## LiCaY3GeS4 (space group Cm)
HSEsol results
total magnetic moment: 0.00 μB/formula unit

## KCeP4O12 (space group P21/c)
r2SCAN+U results
total magnetic moment: 1.00 μB/formula unit

## Ag2GaVTe4 (space group I-4)
DFT (LDA) results
remark: another spin order may be lower
total magnetic moment: 1.99 μB/formula unit

## VCl2I2 (space group Cmmm)
DFT (LDA) results
remark: another spin order may be lower
total magnetic moment: 1.00 μB/formula unit

## W3Re (space group Pm-3n)
DFT-r2SCAN results
total magnetic moment: 0.00 μB/formula unit

## FeCoPtNi (space group Pmmm)
DFT-PBEsol results
total magnetic moment: 5.6 μB/formula unit

## Tl3U3TiS8 (space group R-3m)
r2SCAN+rVV10 results
total magnetic moment: 9.0 μB/formula unit

## Fe3Co3As (space group R-3m)
DFT-PBEsol results
total magnetic moment: 12.58 μB/formula unit